* CoNi3 [P6_3/mmc]: r²SCAN density 9.21 g/cm3, formation energy with respect to competing phases 37 meV per atom, atomization energy per atom 4.65 eV atom⁻¹, total density of states (TDOS) at EF 1.29 per eV per atom
* Zr4GeAs7 [Pm]: r²SCAN mean atomic volume 19.1 Å³/atom